Calculated properties

Q: What does r2SCAN+rVV10 give for MnSb$_4$SeS$_6$ (C2/m, #12)?
A: The largest magnetic moment from the spin density integrated over an atomic sphere is 4.26 μB.